DFT results

Q: What does r²SCAN+rVV10 shifted to the HSE06 gap give for NpSe2Br2 (C2/m, #12)?
A: The static index of refraction (electronic only) is 2.45, the optical dielectric constant is 6.00, the refractive index at a wavelength of 589 nm is 2.35, the long-wavelength birefringence is 0.137, the birefringence Δn at 589 nm is 0.530 and the E_onset (direct absorption, α = 1/μm) is 1.57 eV.

Task: estimate the r²SCAN+rVV10 with HSE06 band edges result for I4/mmm Cs2HgO2(001) on C2/m HgCdO2(11-1).
Answer: band offset VBM(Cs2HgO2) − VBM(HgCdO2) 1.06 eV and band offset CBM(Cs2HgO2) − CBM(HgCdO2) 2.62 eV

Q: What does r2SCAN give for Ca2Zn4AlSn3 (C222, #21) (remark: doubtful)?
A: The N(E) within ~0.2 eV of E_F is 0.214 states/eV per atom.

Q: What does r²SCAN+U give for Li2MnOF3 (P41, #76)?
A: The Curie temperature is 24 K, the mean-field ordering temperature is 133 K, the paramagnetic Curie–Weiss temperature is 133 K, the magnon band width is 33 meV, the spin wave stiffness D is 6.2 meV Å² and the exchange stiffness constant is 0.14 pJ/m.